Computed values

ordered In0.5Ga0.5O (Ima2) by DD-r2SCANH with spin-orbit coupling → minimum direct energy gap less the fundamental gap with the dielectric-dependent hybrid DD-r²SCANH 0.67 eV